First-principles data

Task: estimate the r²SCAN+rVV10 result for ZnBe2Se3 (#9).
Answer: unit-cell volume 448.8 Å³ and number of atoms in the cell 24